DFT results

orthorhombic intermetallic Sc<sub>3</sub>TiGa<sub>2</sub>Co<sub>6</sub> (Immm) / PBEsol+DMFT / electronic specific-heat coefficient γ: 25.88 mJ/(mol K²)
TiNb2Si2 (P4/mbm), -2.25% biaxial strain in the (001) plane / PBEsol+DMFT / electronic specific-heat coefficient γ: 3.350 mJ/(mol K²)
SrPtSn3 (I4mm) / r2SCAN / E<sub>hull</sub>: 0.0 meV atom⁻¹ / E<sub>coh</sub> per atom: 4.10 eV atom⁻¹ / DOS at the Fermi level: 0.33 per eV per atom / bare Sommerfeld coefficient: 3.95 mJ/(mol K²) / D<sub>calc</sub>: 8.07 g/cc / formation energy per atom including spin-orbit coupling: -0.637 eV atom⁻¹
AgSb (Cmcm) / r2SCAN+rVV10 / E<sub>hull</sub>: 103 meV atom⁻¹ / E<sub>coh</sub> per atom: 2.88 eV atom⁻¹ / DOS at the Fermi level: 0.37 per eV per atom / bare Sommerfeld coefficient: 1.74 mJ/(mol K²) / D<sub>calc</sub>: 8.53 g/cc / formation energy per atom including spin-orbit coupling: 0.104 eV atom⁻¹
otavite (CdCO3) (R-3c) / PBEsol / lowest Γ-point phonon frequency excluding acoustic modes (imaginary reported as negative): 91.45 cm-1 / α<sub>V</sub>/3 (300 K): 8.223 ppm/K / average Grüneisen parameter at 300 K: 1.007 / isobaric heat capacity at 300 K: 81.85 J/(mol K) / absolute entropy at 298.15 K: 98.15 J/(mol K) [experimental value: linear thermal expansion coefficient -5.6 10⁻⁶/K (otavite, along a, 293 to 593 K), heat capacity 82.4 J/(mol K) (298 K), standard entropy 105 J/(mol K) (298 K)]
tetragonal Fe<sub>5</sub>BGe<sub>2</sub> (I4/mcm), (100)-plane biaxial strain: +1% / PBEsol+DMFT / electronic specific-heat coefficient γ: 78.896 mJ/(mol K²)
trigonal strontium ruthenium oxide SrRu<sub>2</sub>O<sub>6</sub> (P-31m) / PBEsol+DMFT / electronic specific-heat coefficient γ: 9.558 mJ/(mol K²)
amorphous In46Ga24Zn20Sn10 oxide / r2SCAN+rVV10 (remark: a learned potential made the glass) / vibrational entropy at 300 K: 2.61 k_B per atom / zero-point energy: 63.2 meV atom⁻¹
AgZn4Ga5 (C2/m) / r2SCAN / E<sub>hull</sub>: 93 meV atom⁻¹ / E<sub>coh</sub> per atom: 2.22 eV atom⁻¹ / DOS at the Fermi level: 0.30 per eV per atom / bare Sommerfeld coefficient: 7.1 mJ/(mol K²) / D<sub>calc</sub>: 7.13 g/cc
Cu3Au-type TiPt<sub>3</sub>, at 4 gigapascals / PBEsol+DMFT / electronic specific-heat coefficient γ: 2.984 mJ/(mol K²)
SrMg2Rh (R3m), (11-20) surface, 4.6 Å film / PBEsol+DMFT / electronic specific-heat coefficient γ: 5.700 mJ/(mol K²)
orthorhombic intermetallic CaIrNi (Imma) / PBEsol+DMFT / electronic specific-heat coefficient γ: 7.068 mJ/(mol K²)
monoclinic intermetallic Pt<sub>3</sub>AgNi<sub>4</sub> (P2/m) / PBEsol+DMFT / electronic specific-heat coefficient γ: 99.36 mJ/(mol K²)
rhombohedral intermetallic Co<sub>4</sub>Pd (R-3m) / PBEsol+DMFT / electronic specific-heat coefficient γ: 97.30 mJ/(mol K²)
orthorhombic vanadium tantalum phosphide VTaP<sub>2</sub> (Imm2), lattice fixed to that of VMoP<sub>2</sub> / PBEsol+DMFT / electronic specific-heat coefficient γ: 1.392 mJ/(mol K²)
hexagonal silver scandium oxide AgScO<sub>2</sub> (P6<sub>3</sub>/mmc) / r2SCAN / vibrational entropy at 50 K: 10.8 J/(mol K) / vibrational entropy at 100 K: 29.2 J/(mol K) / vibrational entropy at 200 K: 64.0 J/(mol K) / vibrational entropy at 298 K: 93.2 J/(mol K) / vibrational entropy at 600 K: 155.2 J/(mol K) / vibrational entropy at 1000 K: 204.0 J/(mol K)